Computed values

r2SCAN+rVV10 run on CuCsS (space group Cmcm, orthorhombic), Cl substitutional on S, 1/12 substitution finished: energy of substitution = 1.23 eV
PBEsol run on Sc2In3AlN6 (space group Pmm2), P substituting for N (site 4 of 6), 1 in 12 finished: energy of substitution = 2.67 eV
PBEsol run on Zr6NO (space group R32), C substituting for O, 1 in 4 (remark: doubtful: a label or description may not fit the structure that was computed) finished: energy of substitution = 4.20 eV
PET-OMat-S (machine-learned potential) run on Al2Ga5As7 (space group Imm2, orthorhombic), Ge substitutional on Ga (site 3 of 3), 1/10 substitution finished: energy of substitution = 1.04 eV
r2SCAN+D3(BJ)-ATM run on ScVO4 (space group C2/c), Ag substituting for V, 1 in 4 finished: energy of substitution = 11.95 eV
SevenNet-0 (machine-learned potential) run on rock-salt gallium(III) nitride, Cl substitutional on N, 1/27 substitution finished: energy of substitution = 2.91 eV
r2SCAN run on CuSc3Mg2 (space group P4/mmm, tetragonal), Ag substitutional on Mg, 1/8 substitution finished: energy of substitution = -0.28 eV
r2SCAN+SOC run on LaBaTe2 (space group R-3m, rhombohedral), Se substitutional on Te, 1/14 substitution finished: energy of substitution = -0.56 eV
PET-OMat-S (machine-learned potential) run on tetragonal indium monotelluride, I substitutional on Te, 1/16 substitution finished: energy of substitution = -0.23 eV
PET-OMAD-S (machine-learned potential) run on potassium carbodiimide (space group C2/m, monoclinic), Sr substitutional on K, 1/14 substitution finished: energy of substitution = -1.35 eV
r2SCAN run on Pd4Ag3Cu (space group C2/m), Au substituting for Ag (next to 4 Ag and 8 Pd), 1 in 12 finished: energy of substitution = -0.15 eV
r2SCAN+rVV10 run on MoW6Nb (space group Cmmm, orthorhombic), Hf substitutional on W (site 2 of 3), 1/24 substitution finished: energy of substitution = 0.09 eV
r2SCAN+D3(BJ) run on chalcopyrite cadmium silicon arsenide, S substitutional on As, 1/16 substitution finished: energy of substitution = 0.36 eV
WC run on monoclinic indium vanadate (space group C2/m, monoclinic), Au substitutional on In (site 1 of 2), 1/4 substitution (remark: doubtful: it includes the strain energy of another functional's geometry) finished: energy of substitution = 5.60 eV
r2SCAN+rVV10 run on W3MoS3Te5 (space group P1), Sb substituting for S (site 3 of 3), 1 in 6 finished: energy of substitution = 2.22 eV
PET-OMat-S (machine-learned potential) run on nickel cobalt sulfide (space group I41/amd, tetragonal), Fe substitutional on Ni, 1/4 substitution finished: energy of substitution = 0.36 eV
r2SCAN run on YCs3F6 (space group P-1, triclinic), O substitutional on F (site 1 of 3), 1/18 substitution (remark: doubtful: it includes the strain energy of another functional's geometry) finished: energy of substitution = 4.06 eV
PBEsol run on V3AsN (space group Cmcm, orthorhombic), O substitutional on N, 1/6 substitution finished: energy of substitution = -0.71 eV
r2SCAN run on Nb4Cu3 (space group Cmmm), Fe substituting for Cu, 1 in 12 finished: energy of substitution = 0.55 eV
r2SCAN run on ZnAg3Sr2 (space group Fmmm, orthorhombic), Mg substitutional on Zn, 1/6 substitution finished: energy of substitution = 0.36 eV
rMS-RPBEl run on Cu2Nb (space group P6/mmm, hexagonal), Mo substitutional on Nb, 1/12 substitution (remark: doubtful: it includes the strain energy of another functional's geometry) finished: energy of substitution = 0.94 eV
HSE06 run on TaSrNO2 (space group P4mm, tetragonal), P substitutional on N, 1/6 substitution (remark: doubtful: it includes the strain energy of another functional's geometry) finished: energy of substitution = 2.08 eV
HSE06+D3(BJ) run on SnZr2HfS8 (space group P3m1, trigonal), Cl substitutional on S (site 1 of 8), 1/24 substitution (remark: doubtful: it includes the strain energy of another functional's geometry) finished: energy of substitution = 0.33 eV
PET-OMat-S (machine-learned potential) run on Chevrel-phase Mo3S4, Br substitutional on S (3-fold site), 1/16 substitution finished: energy of substitution = -0.11 eV